Calculated properties

Cs2Mg3GeAs4 in C222 by r²SCAN+rVV10 => principal EFG component Vzz at the Cs site -4.47 ×10²¹ V/m², quadrupole asymmetry parameter for cesium 0.57, absolute value of eQV_zz/h at the cesium nucleus 0.371 MHz, highest pure quadrupole resonance frequency of cesium 0.077 MHz, principal EFG component Vzz at the Ge site 0.61 ×10²¹ V/m², quadrupole asymmetry parameter for germanium 0.03
RbGaH4 in F-43m, (111) plane strained biaxially by +0.5% by PBE0 => theoretical smallest valence-to-conduction band gap at the same k-point 6.828 eV
strontium orthotellurate (Sr3TeO6) in R-3 by r²SCAN shifted to the HSE06 gap => long-wavelength refractive index 1.76, ε∞ 3.10, n(589 nm) 1.79, birefringence in the long-wavelength limit 0.013, Δn at 589 nm 0.013, Abbe no. 46
C16H11ClOSe in P-1 by r²SCAN+rVV10 => G-modulus 5.2 GPa, elastic modulus (E) 13.7 GPa, Poisson coefficient 0.31, D_calc 1.73 g/cc, inverse volume compressibility 11.4 GPa, universal elastic anisotropy index 2.4
Hf2AuIn in P4/mmm by r²SCAN => reflectance at 450 nm 44 %, reflectance at 550 nm 44 %, reflectance at 633 nm 54 %, reflectance at 650 nm 56 %
Ni2RuIrAl4 in R-3m, 193Ir Mössbauer effect by r²SCAN => chemical isomer shift of Ir relative to iridium metal 0.63 mm/s
TiO2(112) [I41/amd]/orthorhombic Ta3I7(001) junction by r²SCAN+rVV10 => ideal work of separation 0.16 J/m^2, shortest distance across the interface 2.98 angstrom, interface dipole potential step ΔV 0.35 eV
RaGaSiH in P3m1 by r²SCAN => single-axis r.m.s. amplitude of vibration of Ra at 0 K 3.5 pm, single-axis r.m.s. amplitude of vibration of Ra at 300 K 9.7 pm
V2MoAl in Ama2 by r²SCAN (remark: doubtful) => electron-phonon mass enhancement parameter λ 1.200, electron mean free path λ (300 K) 1.031 nm
cubic LaZn(110)/cubic Cu(100) junction, coincidence cell 2 by r²SCAN+rVV10 => ideal work of separation 2.53 J/m^2, shortest distance across the interface 2.46 angstrom, contact potential Vc -1.45 eV
RaSrPdO2F2 in I4mm by r²SCAN => reflectance at 450 nm 16 %, reflectance at 550 nm 12 %, reflectance at 633 nm 10 %, reflectance at 650 nm 10 %
RbLiI2O6 in Pm by r²SCAN => formation energy per atom -0.98 eV atom⁻¹
MgNb2Pd9 in P4/mmm by r²SCAN => bulk modulus K 184 GPa
MgSe2O6F2 in P-3 by r²SCAN+rVV10 => volume 14.2 Å³/atom
BaMo4O8(PO4)2 in I-42m, vacancy on the oxygen sublattice (V_O), 8i site at (0.13, 0.13, 0.59), under the growth conditions most favorable for the defect by r²SCAN with HSE06 band edges => midgap formation energy 2.29 eV
ScSbTe in I4/mmm by r²SCAN+rVV10 => CIELAB lightness L* 76, colour parameter a* 2, color parameter b* 0.00, chroma in the CIE L*a*b* colour space 2
C17H13N3OS in P21/m by HSE06 => theoretical band gap Eg 2.61 eV
Hf3Si2, slab cut parallel to the (101) plane, with a thickness of about 8 Å by PBEsol => work function Φ 3.83 eV
NiAs-type titanium arsenide by r²SCAN => bulk modulus K 125 GPa
Cs3BiO3 in P213, temp. 300 K by r²SCAN+rVV10 => median phonon MFP for thermal transport 18 nm, median velocity of the phonons responsible for heat conduction 1.2 km s⁻¹, median τph (heat carriers) 13 ps
Y6PTe5 in C2/m by r²SCAN+rVV10 (remark: metallic, and in good metals electrons carry most of the heat) => K/G 1.92, longitudinal sound velocity 4.33 km s⁻¹, transverse acoustic velocity 2.40 km s⁻¹, average elastic wave velocity vm 2.68 km s⁻¹, θD 262 K, κL,min 0.55 W/m·K
Bi2Sn2Se5 in P-3m1 by r²SCAN+rVV10 shifted to the HSE06 gap => theoretical excess of the optical onset over the energy gap 0.22 eV, photon energy hν at the 10 per micron onset of direct absorption 1.19 eV, α_dir(589 nm) 55 per μm, ideal solar cell efficiency for a 0.5 μm thick absorber with direct absorption only 16.7 %
Mg14FeCrO16 in Pmmm by r²SCAN+U shifted to the HSE06 gap => theoretical excess of the optical onset over the energy gap 0.46 eV, photon energy hν at the 10 per micron onset of direct absorption 6.19 eV, α_dir(589 nm) 0.00 per μm, ideal solar cell efficiency for a 0.5 μm thick absorber with direct absorption only 3.0 %
Mg5NiO6 in C2/m by r²SCAN+U and HSE06 => ε∞ 3.24, ionic contribution to the dielectric constant 6.55, refractive index 1.80, optical anisotropy Δn 0.002, R (below Eg) 0.082, electronic polarisability 11.3 Å³ per formula unit
CaCrOSe in Pmn21 by PBEsol => net magnetic moment μ 0.00 μB per atom
K2LiNbO4 in C2/m by r²SCAN + spin-orbit coupling => VB spin splitting 0.00 meV, valence-band spin-splitting coefficient α 0.00 eV Å, conduction-band spin splitting Δc 0.00 meV, SOC-induced spin-splitting parameter α (conduction band) 0.00 eV Å
silicon dicarbodiimide (Si(CN2)2) in Pn-3m by r²SCAN => bulk modulus (K) 112 GPa
TiPd6Ag in P4/mmm by r²SCAN => shortest Ti–Pd bond length 2.72 angstrom, NN Pd–Pd separation 2.73 angstrom, shortest Pd–Ag bond length 2.80 angstrom
SnMoS3Se in C2/m, two-dimensional (2D) nanosheet, thickness of 2 layers by r²SCAN+rVV10 => cleavage energy 0.35 J/m^2
Ta5Nb2 in I4/mmm, -4.5% biaxial strain in (001), no Poisson relaxation by PBEsol => theoretical band gap Eg 0.00 eV
calcite-type AlBO3 in R-3c by HSE06 => theoretical band gap Eg 7.97 eV
Ce2Fe12Co5 in R-3m by r²SCAN + spin-orbit coupling => spin contribution to the magnetization 1.70 T